1. Y2NiZnSi2 (space group No. 25): r2SCAN unit-cell volume (Z = 1) 113.7 Å³